orthorhombic Ni2Si(101) deposited on tetragonal GeO2(100)
functional: r2SCAN+rVV10
remark: this method failed a lab check: work of separation
interfacial work of separation: 1.49 J/m²

Sr5Ag2Sn (No. 140)
functional: DFT-r2SCAN
elastic stiffness C11: 46.3 GPa
elastic stiffness C12: 18.4 GPa
elastic stiffness C13: 20.8 GPa
elastic stiffness C33: 32.0 GPa
elastic stiffness C44: 16.7 GPa
elastic stiffness C66: 17.5 GPa

Ti2Ge3 (No. 71)
functional: DFT-r2SCAN
magnetization M: 0.00 μ_B/atom

Ba2PdAuBi2 (No. 187)
functional: r2SCAN+rVV10
R at λ = 450 nm: 39 %
R at λ = 550 nm: 45 %
R at λ = 633 nm: 49 %
R at λ = 650 nm: 49 %